Calculated properties

PBE+D3(BJ) predicts that ordered GaSe0.25S0.75 in P3m1 has a cell volume of 177.7 Å³ and a number of atoms in the cell of 8. DFT (PBEsol) predicts that Mg2NiO3 in P-3m1 has a conventional cell volume of 54.99 Å³, a number of atoms in the cell of 6 and a volume per atom of 9.164 Å³. r2SCAN+rVV10 gives Cs1 I6 Sn2 in Fd-3m a unit-cell volume (72 atoms) of 3932 Å³. r2SCAN+U predicts that double perovskite Sr2MnMoO6 in P2_1/c has a cell volume (20 atoms) of 257.0 Å³ and a volume per atom of 12.85 Å³. r2SCAN meta-GGA gives As2 Ga2 In1 Sb1 in P3m1 a unit cell volume of 320.9 Å³, a number of formula units Z of 2 and a volume per atom of 26.75 Å³. DFT (PBEsol) predicts that LiNbO3-type LiTaO3 has a cell volume (hexagonal axes) of 315.8 Å³, a number of formula units Z of 6 and a volume per atom of 10.53 Å³. r2SCAN meta-GGA gives Pr2Mn3CoGe4 in P-4m2 a conventional cell volume (Z = 1) of 185.7 Å³ and a volume per atom of 18.57 Å³. MACE-MPA-0 (machine-learned potential) predicts that Cu4 Rh3 in I4/mmm has a volume of the unit cell (Z = 2) of 183.0 Å³.